First-principles data

With r²SCAN+rVV10, we obtain for NaYGeCl6 [P-31c] an electron density-of-states effective mass of 15 m_e, an electron effective density of states (Nc) at 300 K of 1.5e+21 cm^-3, a ΔE to next CB of 0.00 eV, a hole effective mass of 11 m_e, a valence band DOS mass of 19 m_e and a Nv at 300 K of 2e+21 cm^-3. Calculations on Na3TlIn2Br6 [C2/m] with r²SCAN+rVV10 yield an electron density-of-states effective mass of 1.2 m_e, an electron effective density of states (Nc) at 300 K of 3.4e+19 cm^-3, a ΔE to next CB of 0.11 eV, a hole effective mass of 0.92 m_e, a valence band DOS mass of 1.4 m_e and a Nv at 300 K of 4.2e+19 cm^-3.